1. CuAu₂ (space group C2/m, #12): r²SCAN frequency of the lowest Γ-point optical mode (negative values denote imaginary frequencies) 49.85 cm^-1
2. Ta₂V₃W (space group R-3m, #166): GGA-PBEsol frequency of the lowest Γ-point optical mode (negative values denote imaginary frequencies) 138.3 cm^-1, ab-plane electron-phonon resistivity at room temperature 17.38 uOhm cm, phonon-limited resistivity along the c axis at room temperature 13.17 uOhm cm, electron-phonon coupling strength λ 0.166, mean free path l_e of conduction electrons at room temperature 16.32 nm
3. ScIn₂YN₄ (space group R3m, #160): GGA-PBEsol frequency of the lowest Γ-point optical mode (negative values denote imaginary frequencies) 88.72 cm^-1, ε_∞ (isotropic average) 9.918, static refractive index n(0) averaged over directions 3.149
4. K₂AuCuSe₂ (space group C2/m, #12): r²SCAN frequency of the lowest Γ-point optical mode (negative values denote imaginary frequencies) 25.05 cm^-1, ε_∞ (isotropic average) 4.776, static refractive index n(0) averaged over directions 2.185
5. In₂AlNSb₂ (space group I-4m2, #119): GGA-PBEsol frequency of the lowest Γ-point optical mode (negative values denote imaginary frequencies) 30.54 cm^-1